Simulation summary

With r²SCAN, we obtain for LiMgGa4 in P-6m2 a field gradient Vzz (Li) of 0.03 ×10²¹ V/m², a field gradient Vzz (Mg) of 0.39 ×10²¹ V/m², a field gradient's asymmetry (Mg) of 0.00, a quadrupole coupling size (Mg) of 1.87 MHz and a highest NQR line (Mg) of 0.561 MHz.
With r²SCAN, we obtain for Nb₅SnGe₂ in I4/mcm an interband ε2 (0.5 eV) of 64, an interband ε2 (0.75 eV) of 42, an interband ε2 (1 eV) of 35, an interband ε2 (1.25 eV) of 28, an interband ε2 (1.5 eV) of 24 and an interband ε2 (2 eV) of 19.
With r²SCAN, we obtain for ScNiCu₂ in I4̄m2 a states at the Fermi level of 0.40 per eV per atom.
Calculations on CuGePTe in R3m with HSE (remark: without LO-TO splitting) yield a top optical phonon of 340 cm-1.
With r²SCAN, we obtain for AlGe2N3 in Pca21 a volume of 12.6 Å³/atom.
With r²SCAN, we obtain for CaHfCu₂ in P4/mmm an interband ε2 (3 eV) of 7.9 and an interband ε2 (5 eV) of 8.3.
Calculations on CrGeS3 in R-3 with r²SCAN+rVV10 yield a largest spin moment within a sphere of 2.75 μB.
With r²SCAN+rVV10, we obtain for NaAg₂SnF₈ in P2/m a field gradient Vzz (Sn) of 8.35 ×10²¹ V/m² and a field gradient's asymmetry (Sn) of 0.67.